Formula, Symmetry, Case, Method, Remark, Result
"glassy silicon-arsenic-tellurium-selenium (9 at.% Si, 17 at.% As, 34.8 at.% Te and 39.2 at.% Se)", -, -, a learned potential, -, density ρ 4.542 g cm⁻³; atomic density 30.187 atoms/nm³; mean coordination number 2.399
LiMoF4, "P21/c, No. 14", -, r2SCAN+U, -, CBM effective mass 2.20 m_e
Zr3O3N2, "Cmcm, No. 63", "C substitutional on N (CN), in the growth regime where the defect forms most readily", r2SCAN with HSE06 band edges, further charges may be stable, formation energy in the +1 charge state with the Fermi level at the valence band maximum 2.62 eV; formation energy in the 0 charge state with the Fermi level at the valence band maximum 3.66 eV; formation energy in the -1 charge state with the Fermi level at the valence band maximum 5.04 eV
Ag4CuF7, "C2/m, No. 12", -, r²SCAN, has imaginary modes; without LO-TO splitting, ω_max(Γ) 551 cm-1
Zr2AuGa2, "C2/m, No. 12", -, r²SCAN, -, CIELAB lightness L* 74; colour parameter a* 2; CIELAB yellow-blue coordinate b* 3; chroma C* 4
Y2SbSe, P4/mmm, -, HSE, -, lowest zone-centre optic mode frequency (negative when imaginary) 68.24 cm-1
Hf2FeAg, "P4/mmm, No. 123", -, r²SCAN, -, number of 5d electrons per hafnium atom in filled states 3.1; E_F-referenced center of mass of the occupied Hf 5d partial DOS -2.26 eV; number of 3d electrons per iron atom in filled states 6.9; E_F-referenced center of mass of the occupied Fe 3d partial DOS -1.94 eV; number of 4d electrons per silver atom in filled states 9.7; E_F-referenced center of mass of the occupied Ag 4d partial DOS -5.51 eV
Gd4Cu2O, "I4/mmm, No. 139", -, r²SCAN, -, fractional change in magnetic moment per fractional change in volume 0.14; modulus of hydrostatic compression 72.7 GPa
ZnO, -, Mg–Na defect pair (MgZn–NaZn), HSE, a level of Mg_Zn–Na_Zn(0) may be missing; a level of Na_Zn may be missing, binding energy for (Mg(Zn)–Na(Zn))^{0} from Mg(Zn)^{0} + Na(Zn)^{1-} + h⁺ (energy cost of separating the pair) 0.07 eV
NbRu2Al, Fm-3m, "Mo substituting for Al, 1 in 8", rMS-RPBEl, doubtful: it includes the strain energy of another functional's geometry, substitution energy E_sub 3.21 eV
Ca2Pd4Sn3As, "P-4m2, No. 115", -, r²SCAN, -, number of 4s electrons per arsenic atom in filled states 1.8; E_F-referenced center of mass of the occupied As 4s partial DOS -11.12 eV; number of 4p electrons per arsenic atom in filled states 3.7; E_F-referenced center of mass of the occupied As 4p partial DOS -3.50 eV
Sc2N, "R-3m, No. 166", -, r²SCAN, "metallic, and in good metals electrons carry most of the heat", carrier thermal conductivity at 300 K according to the Wiedemann–Franz law 22 W/mK; bulk-to-shear modulus ratio 1.89; longitudinal sound velocity 7.08 km s⁻¹; v_t 3.94 km s⁻¹; mean acoustic wave velocity 4.39 km s⁻¹; Debye temperature 519 K; minimum lattice thermal conductivity 1.3 W/mK
InP, -, Zn–Zn defect pair (ZnIn–ZnIn), HSE, the host may rearrange around Zn_In–Zn_In(0), "binding energy for p-type limit, E_F = E_v (energy cost of separating the pair) 0.17 eV; binding energy for neutral defects (energy cost of separating the pair) 0.17 eV"
PbCrO4, "I41/a, No. 88", "(101) slab, nonmagnetic calculation", r²SCAN, -, surface energy σ 0.31 J/m²
CoP, Pnma, -, vdW-DF3-opt2, -, bulk modulus 201 GPa
Ti5TaCo4, "P4/mmm, No. 123", -, r²SCAN, -, CIELAB lightness L* 76; colour parameter a* 1; CIELAB yellow-blue coordinate b* -4; chroma C* 4